Computed values

## CaInGeH (P3m1, no. 156)
SevenNet-0 (machine-learned potential) results
cell volume V (Z = 1): 81.38 Å³

## Hf2N2Se (C2/m, no. 12)
PET-OMat-S (machine-learned potential) results
cell volume V (10 atoms): 151.2 Å³

## Ga3AlNAs3 (P3m1, no. 156)
PBEsol results
cell volume V (Z = 1): 158.1 Å³

## orthorhombic PbF2
AM05 results
cell volume V: 195.4 Å³
number of formula units Z: 4